Computed values

CsHoS2 (space group P6_3/mmc) by r2SCAN and r2SCAN+rVV10 => highest polar LO phonon frequency 295 1/cm
HfO4V (space group C2/m) by r2SCAN+U and HSE06 => highest polar LO phonon frequency 1029 1/cm
CrMnO8Sb2 (space group Cmmm) by r2SCAN+U and HSE06 => highest polar LO phonon frequency 810 1/cm
CsCuS4 (space group P2_12_12_1) by r2SCAN and r2SCAN+rVV10 => highest polar LO phonon frequency 485 1/cm